With r²SCAN, we obtain for rock-salt lead telluride a unit cell volume (8 atoms) of 279.3 Å³.

With r²SCAN+rVV10, we obtain for BiSeBr [P3m1] a unit cell volume of 94.74 Å³ and a number of formula units Z of 1.